DFT results

G₀W₀@r²SCAN, before the exciton predicts that monoclinic Mg2CdTe3 in #9 has a theoretical G0W0 band gap without excitonic effects of 3.21 eV.